Computed values

- hexagonal MoN<sub>2</sub>V (P-6m2, No. 187): PET-MAD-S 1.6 (machine-learned potential) unit cell volume (4 atoms) 37.00 Å³, volume per atom 9.250 Å³
- monoclinic cobalt(II) pyroarsenate (P2<sub>1</sub>/c, No. 14): DFT-r2SCAN conventional cell volume (44 atoms) 500.3 Å³
- rhombohedral AlGaO<sub>3</sub> (R3m, No. 160): MACE-MPA-0 (machine-learned potential) unit cell volume (hexagonal axes) 298.5 Å³, number of formula units Z 6
- VF3 (R-3c): r²SCAN+U cell volume (hexagonal axes, Z = 6) 301.9 Å³
- Ba2SeH2 (I4/mmm): DFT-PBEsol volume of the unit cell (10 atoms) 233.5 Å³
- monoclinic GeSi<sub>3</sub> (Cm, No. 8): DFT-PBEsol volume of the conventional unit cell 343.1 Å³, number of formula units Z 4, volume per atom 21.44 Å³
- orthorhombic NbRu (Cmmm, No. 65): DFT-PBEsol volume of the unit cell (Z = 4) 123.7 Å³
- monoclinic Al<sub>6</sub>AsSb<sub>5</sub> (C2, No. 5): PET-MAD-S 1.6 (machine-learned potential) unit cell volume 680.5 Å³, number of atoms in the cell 24
- cubic FeO<sub>6</sub>Pb<sub>2</sub>W (Fm-3m, No. 225): DFT-PBEsol cell volume (Z = 4) 500.6 Å³
- orthorhombic NbSn<sub>2</sub> (Fddd, No. 70): DFT-r2SCAN conventional cell volume (Z = 16) 1081 Å³, volume per atom 22.53 Å³
- LaY5Sb6 (C2/m): DFT-PBEsol cell volume (24 atoms) 706.6 Å³
- tetradymite-type Sb<sub>2</sub>SeTe<sub>2</sub> (R-3m, No. 166): MACE-MPA-0+D3(BJ) (machine-learned potential) volume of the unit cell (hexagonal axes, Z = 3) 447.4 Å³
- monoclinic AgCsI<sub>3</sub>Na (P2<sub>1</sub>/m, No. 11): r²SCAN+rVV10 cell volume 476.5 Å³, number of atoms in the cell 12
- rhombohedral AlS<sub>3</sub>Sc<sub>3</sub>Se<sub>3</sub> (R3, No. 146): MACE-MPA-0 (machine-learned potential) unit cell volume (hexagonal axes) 656.4 Å³, number of formula units Z 3
- cubic scandium orthoniobate (F-43m, No. 216): SevenNet-0+D3(BJ) (machine-learned potential) volume of the unit cell 694.0 Å³, number of formula units Z 4
- monoclinic ordered In<sub>0.75</sub>Ga<sub>0.25</sub>S (Pm, No. 6): r²SCAN+D3(BJ) conventional cell volume 200.6 Å³, number of atoms in the cell 8
- rocksalt hafnium(IV) carbide (Fm-3m, No. 225): DFT-PBEsol volume of the unit cell 97.79 Å³, number of atoms in the cell 8, volume per atom 12.22 Å³
- B2 ruthenium monoaluminide (Pm-3m, No. 221): PBEsol, at 300 K with vibrations, on the crystal relaxed again in that conventional cell volume (2 atoms) 26.60 Å³
- orthorhombic Li<sub>2</sub>NNi (Cmcm, No. 63): DFT-PBEsol unit cell volume (Z = 4) 163.0 Å³
- Sn3SiGe4 (Amm2): N12 volume of the conventional unit cell 427.8 Å³, number of formula units Z 2
- In4TeSeS2 (P3m1): PBE+D3(BJ) cell volume V 232.4 Å³, number of atoms in the cell 8
- Sn4TeS3 (Pm): r²SCAN+rVV10 volume of the unit cell 214.2 Å³, number of atoms in the cell 8
- baddeleyite (zirconium(IV) oxide): DFT-r2SCAN conventional cell volume (12 atoms) 141.7 Å³
- AlBN2 (P-4m2): DFT-r2SCAN volume of the conventional unit cell 64.17 Å³, number of atoms in the cell 8
- tetragonal O<sub>4</sub>SnSr<sub>3</sub> (P4/mmm, No. 123): DFT-r2SCAN cell volume (Z = 1) 136.0 Å³
- rhombohedral BInNSb (R3m, No. 160): PET-OMat-S (machine-learned potential) conventional cell volume (hexagonal axes, Z = 3) 212.8 Å³
- tetragonal EuPt<sub>2</sub>Sb<sub>2</sub> (P4/nmm, No. 129): DFT-r2SCAN cell volume V 229.7 Å³, number of atoms in the cell 10
- tetragonal AgAl<sub>3</sub>As<sub>2</sub>Te<sub>2</sub> (P-4m2, No. 115): DFT-PBEsol cell volume V (Z = 1) 209.6 Å³
- BPS4 (I222): PBE+D3(BJ) unit cell volume 253.8 Å³, number of formula units Z 2
- orthorhombic AgCl<sub>4</sub>CsCu<sub>2</sub> (I222, No. 23): r²SCAN+rVV10 unit cell volume 439.0 Å³, number of atoms in the cell 16, volume per atom 27.44 Å³
- L21 MnRh<sub>2</sub>Ti: SevenNet-0 (machine-learned potential) conventional cell volume 233.3 Å³, number of formula units Z 4
- orthorhombic scandium sesquioxide (Pna2<sub>1</sub>, No. 33): DFT-r2SCAN cell volume 492.4 Å³, number of formula units Z 8